Within PBEsol+DMFT, monoclinic TaTiNb₅V₅ [P2/m] is found to have a Sommerfeld constant of 66.71 mJ/(mol K²).
orthorhombic MoWAl₂Co₄ [Amm2] was studied in PBEsol+DMFT, where its Sommerfeld constant equals 27.632 mJ/(mol K²).
Within r2SCAN, hexagonal Zr₂BBi [P6₃/mmc] is found to have an energy above the convex hull of 73 meV/atom, a cohesive energy per atom of 5.60 eV per atom, a N(EF) of 0.51 per eV per atom, a bare Sommerfeld coefficient of 4.84 mJ/(mol K²), a ρ_calc of 8.39 g/cm^3 and an E_form (SOC) of -0.626 eV per atom.
rhombohedral NiRuF₆ [R3̄] was studied in r2SCAN+U, where its isochoric heat capacity CV at T = 50 K equals 26.4 J/(mol K), its isochoric heat capacity CV at T = 100 K equals 74.4 J/(mol K), its isochoric heat capacity CV at T = 200 K equals 135.2 J/(mol K), its isochoric heat capacity CV at T = 298 K equals 163.2 J/(mol K), its isochoric heat capacity CV at T = 600 K equals 188.8 J/(mol K) and its isochoric heat capacity CV at T = 1000 K equals 195.2 J/(mol K).
Within r2SCAN+DMFT at 600 K with a fixed double counting, Ni3Pt4 [Immm] (double counting: fixed, bands: r2scan, kelvin: 600) is found to have a magnetic-ion character at the poorer band edge in DMFT, set to 0 if gapless or if a wide band determines the gap of 0.00 % and an electronic heat capacity coefficient by DMFT of 44.8 mJ/(mol K²).
orthorhombic Cu₂AuGe [Pnma] was studied in r2SCAN, where its energy above the convex hull equals 104 meV/atom, its cohesive energy per atom equals 3.70 eV per atom, its N(EF) equals 0.26 per eV per atom, its bare Sommerfeld coefficient equals 2.48 mJ/(mol K²), its ρ_calc equals 11.31 g/cm^3 and its E_form (SOC) equals 0.061 eV per atom.
monoclinic WNi₄P₁₆ [C2/c] was studied in r2SCAN, where its energy above the convex hull equals 12 meV/atom, its cohesive energy per atom equals 4.16 eV per atom, its N(EF) equals 0.39 per eV per atom, its bare Sommerfeld coefficient equals 19.1 mJ/(mol K²), its ρ_calc equals 4.99 g/cm^3 and its E_form (SOC) equals -0.309 eV per atom.
monoclinic WPd₂Au₂ [Cm] was studied in PBEsol+DMFT, where its Sommerfeld constant equals 5.205 mJ/(mol K²).
Within PBEsol+DMFT, Mg2Ni3Si [R-3m] (-3% uniaxial strain along [0001]) is found to have a Sommerfeld constant of 6.078 mJ/(mol K²).
Within r2SCAN, MnCo2Sn3 [Cmmm] is found to have an energy above the convex hull of 83 meV/atom, a cohesive energy per atom of 3.75 eV per atom, a N(EF) of 0.32 per eV per atom, a bare Sommerfeld coefficient of 4.50 mJ/(mol K²), a ρ_calc of 8.19 g/cm^3 and an E_form (SOC) of -0.004 eV per atom.
rhombohedral V₄IrNi₃ [R3̄m] (P = 6 GPa) was studied in PBEsol+DMFT, where its Sommerfeld constant equals 46.168 mJ/(mol K²).
Within r2SCAN+rVV10, Ni2CoTe3 [P21/m] is found to have an energy above the convex hull of 88 meV/atom, a cohesive energy per atom of 3.83 eV per atom, a N(EF) of 0.50 per eV per atom, a bare Sommerfeld coefficient of 7.02 mJ/(mol K²), a ρ_calc of 7.44 g/cm^3 and an E_form (SOC) of -0.106 eV per atom.